Within r2SCAN+rVV10, GdPSe2S2 (space group P-1) is found to have a hull distance of 11 meV atom⁻¹, a crystal binding energy relative to isolated atoms of 4.33 eV atom⁻¹ and a ρ of 4.51 g/cm³.
GaAuCaBa (space group R3m) was studied in DFT-r2SCAN, where its calculated band gap equals 0.00 eV.